Simulation summary

compound; symmetry; case; theory; remark; result; experiment
triclinic C13H11BrF3NO4; P-1; -; r2SCAN with spin–orbit coupling; -; "VB spin splitting 0.00 meV; α (VB spin splitting) 0.00 eV Å; conduction-band spin splitting 0.00 meV; spin-splitting parameter α of the conduction band 0.00 eV Å"; -
VSe; P63/mmc; at 600 K; DFT (r2SCAN); -; "lattice thermal conductivity (kL) 8.4 W/(m K); isotopically pure lattice thermal conductivity 8.6 W/(m K); κ_lat (grain size 100 nm) 6.9 W/(m K); thermal diffusivity of the lattice 3.8 mm²/s; isochoric volumetric heat capacity 2.21 MJ/(m³ K); heat-capacity-weighted mean anharmonic linewidth relative to frequency (%) 1.6"; -
cubic Nb3Ir; Pm-3n; -; DFT (r2SCAN); -; Debye temperature θD 397 K; Debye temperature = 377 K (A15)
orthorhombic iron(III) oxychloride; Pmmn; -; revPBE+D3; D3 may have made this false; spin magnetic moment of Fe 3.43 μ_B; -
rhombohedral Hf2Au2Zn15; R-3m; -; DFT (r2SCAN); -; density of states at the Fermi energy including spin-orbit interaction 0.24 per eV per atom; -
orthorhombic HfTiRu; Amm2; -; DFT (r2SCAN); -; average interband dielectric loss factor ε″ over the 800–2500 nm band 36; -
cubic CsNa2Si17; Fd-3m; (111) facet, outermost layer CsSi6, subsurface 3 Si; DFT (r2SCAN); -; work function 3.9 eV; -
tetragonal Ba2Sr2Ag; P4/mmm; -; PET-OMat-S (machine-learned potential); without LO-TO splitting; highest optical phonon frequency at Γ 128 cm-1; -
rhombohedral Rb6Ti7Te14; R-3; -; DFT (r2SCAN); -; "density ρ 5.00 g/cm^3; E_hull (compound itself excluded from the hull) 40 meV atom⁻¹; cohesive energy of the solid 3.56 eV atom⁻¹; density of states at the Fermi level 0.28 per eV per atom"; -
CdZnTe2(110)–Eu interface; -; -; DFT (r2SCAN); -; interfacial energy σ -3.38 J m-2; -
monoclinic LaSbO3; P21/m; -; r2SCAN+rVV10; -; "electron effective mass along [010] 0.77 m₀; electron eff. mass (12° off the (100) normal) 1.1 m₀; conduction-band effective mass at 12° from the c axis 4.7 m₀"; -
tetragonal TiFePt2; P4/mmm; -; DFT (r2SCAN); -; volume per atom 14 Å^3/atom; -
monoclinic Cu2HgSiTeS3; Cm; -; DFT (r2SCAN); -; formation energy -0.4 eV atom⁻¹; -
monoclinic Y2OI3; C2/m; -; r2SCAN+rVV10; -; energy separation ΔE to the next valence band 2.27 eV; -
monoclinic La2Ir2Cd; C2/c; -; hybrid DFT (HSE06); -; theoretical band-gap energy 0.0 eV; -
HgCdTe2; P-4m2; (112) surface, ending in HgCdTe2 over HgCdTe2; r2SCAN+rVV10; -; "perpendicular relaxation of the outermost tellurium atoms away from the slab's central plane 0.24 angstrom; perpendicular relaxation of the outermost cadmium atoms away from the slab's central plane -0.63 angstrom; perpendicular relaxation of the outermost mercury atoms away from the slab's central plane -0.62 angstrom"; -
tetragonal ScTiIr2; P4/mmm; -; DFT (r2SCAN); -; "450 nm reflectance 51 %; 550 nm reflectance 52 %; 633 nm reflectance 55 %; 650 nm reflectance 56 %"; -
Ta3Si4; I4/mmm; -; WC; -; volume per atom 15 Å^3/atom; -
hexagonal CoBO3; P6322; -; Boltzmann equation in r2SCAN; -; "ratio of coherence conductivity κc to total lattice thermal conductivity κL at 300 K (BTE with the r2SCAN functional) 1.00 %; anisotropy factor κ_lat(max)/κ_lat(min) at T = 300 K from the BTE with the r2SCAN meta-GGA 1.02; lowest directional κL at 300 K (r2SCAN) 48.1 W/(m K); ⟨Γ/ω⟩ (phonon BTE, r2SCAN, 300 K) 0.50 %; directionally averaged lattice thermal conductivity κL at 300 K from the r2SCAN phonon BTE 48.93 W/(m K)"; -
tetragonal Hf3Pd5; P4/mmm; -; DFT (r2SCAN); -; "Hf 5d partial density of states at the Fermi level per eV per Hf atom 0.63; Pd 4d partial density of states at the Fermi level per eV per Pd atom 0.12"; -
tetragonal In2GaAl2As5; I-4m2; cell parameters taken from In2GaAl2P5; OFR2; -; theoretical direct gap Eg,dir 1.298 eV; -
tetragonal Sr2Pd4AgBi3; P-4m2; -; r2SCAN+rVV10; -; "CIELAB lightness L* 75; CIELAB red-green coordinate a* 1; b* 9; CIELAB chroma 9"; -
monoclinic Y2Rh2In3; C2/m; -; DFT (r2SCAN); -; "second-order elastic constant C11 130 GPa; second-order elastic constant C12 76.7 GPa; second-order elastic constant C13 69.5 GPa; second-order elastic constant C22 149 GPa; second-order elastic constant C23 86.2 GPa; second-order elastic constant C33 144 GPa"; -
orthorhombic CaCu2AlSi; Imm2; -; DFT (r2SCAN); -; "bare Drude plasma energy 5.57 eV; minimum Drude plasma frequency over polarization directions 4.75 eV; lowest bulk plasmon energy 14.47 eV; αs (opaque sample) 43 %; visible light transmission (VLT) through a 10 nm film 31 %; spectral width of the indefinite-permittivity range 0.00 eV"; -
cubic MgHfRuCu; F-43m; -; hybrid DFT (HSE06); -; frequency of the lowest Γ-point optical mode (negative values denote imaginary frequencies) 146.7 cm-1; -
trigonal ZnCo2F6; P-31m; -; r2SCAN+U; -; "nearest-neighbour bond length d(Co–F) 2.04 angstrom; nearest-neighbour bond length d(Zn–F) 2.05 angstrom"; -
cubic WMnFeAl; F-43m; -; PBEsol+DMFT; -; "maximum long-time d-shell magnetic moment in the paramagnetic phase 0.104 μ_B; max. instantaneous d moment 1.777 μ_B; quasiparticle mass renormalization 1.232"; -
trigonal lithium borofluoride; P3121; -; DFT (r2SCAN); -; theoretical band-gap energy 9.4 eV; -
tetragonal Nb4MoSb4; I4/m; -; DFT (r2SCAN); -; "Nb 4d partial density of states at the Fermi level per eV per Nb atom 0.73; Mo 4d partial density of states at the Fermi level per eV per Mo atom 0.30; Sb 5s partial density of states at the Fermi level per eV per Sb atom 0.012; Sb 5p partial density of states at the Fermi level per eV per Sb atom 0.11"; -
monoclinic Tl(NH3)2F; C2/c; -; r2SCAN+rVV10; -; "electron effective mass along [010] 0.58 m₀; electron m* at 18° relative to [10−1] 0.87 m₀; electron m* at 10° relative to [101] 2.8 m₀"; -
orthorhombic ZrPtGe(100)/cubic ZnSe(100); -; -; r2SCAN+rVV10; this method failed a lab check: work of separation; interfacial work of separation 2.22 J m-2; -
monoclinic C7H6ClN5Zn; P21/c; -; r2SCAN+rVV10; -; conduction-band effective mass 16.00 m₀; -